Computed values

- Sc2GeAs in Cmcm, No. 63: r²SCAN intrinsic resistivity at 300 K 35 uOhm cm